Task: estimate the HSE06 result for Al-site Ag (Ag_Al) in a-Zr2Al2O7 (mean over sites) (remark: this method failed its lab check; a learned potential made the glass).
Answer: trap level Et − Ev (-2/0) 2.17 eV and trap depth Ec − Et (-2/0) 3.10 eV

Q: What does HSE06 give for O-site N (N_O) in BaGeO3 (No. 19) (site 4a at 0.21 0.29 0.95)?
A: The trap level Et − Ev (+1/+2) is 1.11 eV, the trap depth Ec − Et (+1/+2) is 4.37 eV, the trap level Et − Ev (0/+1) is 1.90 eV, the trap depth Ec − Et (0/+1) is 3.58 eV, the trap level Et − Ev (-1/0) is 2.26 eV and the trap depth Ec − Et (-1/0) is 3.23 eV.

Task: estimate the r²SCAN with HSE06 band edges result for O on the F site (O_F) in TmMoO4F (No. 12) (remark: 4f levels left out).
Answer: trap level Et − Ev (-1/0) 2.93 eV and trap depth Ec − Et (-1/0) 2.29 eV

Task: estimate the r²SCAN+rVV10 with HSE06 band edges result for S-site P (P_S) in 1T-SnS2 (remark: further charges may be stable).
Answer: trap level Et − Ev (+1/+3) 1.01 eV, trap depth Ec − Et (+1/+3) 1.31 eV, trap level Et − Ev (0/+1) 1.04 eV, trap depth Ec − Et (0/+1) 1.28 eV, trap level Et − Ev (-1/0) 1.15 eV and trap depth Ec − Et (-1/0) 1.17 eV

Task: estimate the HSE06 result for a P vacancy defect (v_P) in Li3P7 (No. 19) (site 4a at 0.03 0.94 0.57) (remark: further charges may be stable).
Answer: trap level Et − Ev (0/+1) 1.24 eV, trap depth Ec − Et (0/+1) 1.29 eV, trap level Et − Ev (-1/0) 1.42 eV, trap depth Ec − Et (-1/0) 1.12 eV, trap level Et − Ev (-2/-1) 1.55 eV and trap depth Ec − Et (-2/-1) 0.99 eV

Task: estimate the HSE06 result for Zr-site Al (Al_Zr) in a-ZrO2 (mean over sites) (remark: this method failed its lab check; a learned potential made the glass).
Answer: trap level Et − Ev (-1/0) 1.09 eV and trap depth Ec − Et (-1/0) 4.12 eV

Q: What does HSE06 give for interstitial Dy (Dy_i) in C-type Dy2O3 (remark: 4f levels left out)?
A: The trap level Et − Ev (-1/0) is 5.16 eV and the trap depth Ec − Et (-1/0) is 0.32 eV.

Q: What does DD-RSH-CAM give for Sn on the Sr site (Sn_Sr) in SrSnO3 (No. 63)?
A: The trap level Et − Ev (0/+2) is 3.24 eV and the trap depth Ec − Et (0/+2) is 2.22 eV.

Task: estimate the r²SCAN with HSE06 band edges result for a B vacancy defect (v_B) in β-CaB4O7 (site 4b at 0.25 0.82 0.02) (remark: further charges may be stable).
Answer: trap level Et − Ev (-3/-2) 3.75 eV and trap depth Ec − Et (-3/-2) 4.84 eV

Q: What does HSE06 give for P-site Se (Se_P) in Ba2In5P5 (No. 62) (site 4c at 0.38 0.25 0.51)?
A: The trap level Et − Ev (0/+1) is 0.84 eV and the trap depth Ec − Et (0/+1) is 0.02 eV.

Task: estimate the HSE06 result for the F interstitial (F_i) in LiNbO3-type LiTaO3 (remark: further charges may be stable).
Answer: trap level Et − Ev (+1/+3) 1.47 eV, trap depth Ec − Et (+1/+3) 3.94 eV, trap level Et − Ev (-1/+1) 2.44 eV and trap depth Ec − Et (-1/+1) 2.96 eV

Task: estimate the r²SCAN+rVV10 with HSE06 band edges result for Te-site N (N_Te) in BaCa5Te6 (No. 12) (site 8j at 0.24 0.33 0.74) (remark: further charges may be stable).
Answer: trap level Et − Ev (+1/+2) 0.23 eV, trap depth Ec − Et (+1/+2) 2.02 eV, trap level Et − Ev (-1/+1) 0.46 eV and trap depth Ec − Et (-1/+1) 1.80 eV

Q: What does HSE06 give for Li-site Mg (Mg_Li) in RbLiHfS3 (No. 63) (remark: further charges may be stable)?
A: The trap level Et − Ev (0/+1) is 2.50 eV and the trap depth Ec − Et (0/+1) is 0.02 eV.

Q: What does r²SCAN+rVV10 with HSE06 band edges give for Cd on the Ag site (Cd_Ag) in stannite Ag2CdGeSe4 (No. 121) (remark: further charges may be stable)?
A: The trap level Et − Ev (0/+1) is 0.86 eV and the trap depth Ec − Et (0/+1) is 0.01 eV.

Q: What does PBE0 give for a complex of Hf-site Y and O-site N (Y_Hf–N_O) in baddeleyite-type HfO2?
A: The trap level Et − Ev (+3/+4) is 1.08 eV.

Task: estimate the HSE06 result for Sr-site Li (Li_Sr) in SrSnSi3O9 (No. 188) (remark: further charges may be stable).
Answer: trap level Et − Ev (-1/0) 0.76 eV and trap depth Ec − Et (-1/0) 4.97 eV

Task: estimate the r²SCAN with HSE06 band edges result for interstitial Hf (Hf_i) in BaHf2O5 (No. 12) (remark: further charges may be stable).
Answer: trap level Et − Ev (+3/+4) 4.05 eV, trap depth Ec − Et (+3/+4) 1.06 eV, trap level Et − Ev (+2/+3) 4.16 eV and trap depth Ec − Et (+2/+3) 0.95 eV

Task: estimate the DD-RSH-CAM result for Si-site Nb (Nb_Si) in β-SiC (remark: further charges may be stable).
Answer: trap level Et − Ev (0/+1) 2.33 eV and trap depth Ec − Et (0/+1) 0.13 eV

Q: What does r²SCAN with HSE06 band edges give for N on O's site in SrTe3O8 (P42/m) (site 4j at 0.32 0.95 0) (remark: further charges may be stable)?
A: The trap level Et − Ev (0/+3) is 1.11 eV, the trap depth Ec − Et (0/+3) is 2.62 eV, the trap level Et − Ev (-1/0) is 1.38 eV and the trap depth Ec − Et (-1/0) is 2.34 eV.

Task: estimate the DD-RSH-CAM result for Nb-site Ti (Ti_Nb) in Ba4Nb2TeO12 (No. 160) (site 3a at 0 0 0.29) (remark: further charges may be stable).
Answer: trap level Et − Ev (-1/+1) 1.68 eV and trap depth Ec − Et (-1/+1) 3.98 eV

Task: estimate the HSE06 result for the H interstitial (H_i) in Zn2Sn2As3N (No. 5).
Answer: trap level Et − Ev (0/+1) 0.28 eV and trap depth Ec − Et (0/+1) 0.00 eV

Q: What does PBE0 give for a complex of the H interstitial and O-site C (H_i–C_O) in bixbyite In2O3 (remark: the host may rearrange around C_O–H_i(+5); C_O–H_i(+5) may not be converged; the host may rearrange around C_O–H_i(+3))?
A: The trap level Et − Ev (+3/+5) is 2.06 eV.

Q: What does r²SCAN with HSE06 band edges give for interstitial H in BaTiO3 (Amm2) (remark: further charges may be stable; By its imaginary polar vibration the perfect crystal would distort at 0 K, and these numbers are for the undistorted form)?
A: The trap level Et − Ev (0/+1) is 3.50 eV.

Task: estimate the DD-RSH-CAM result for N on the Se site (N_Se) in Zr2N2Se (No. 194).
Answer: trap level Et − Ev (-1/0) 0.01 eV and trap depth Ec − Et (-1/0) 1.19 eV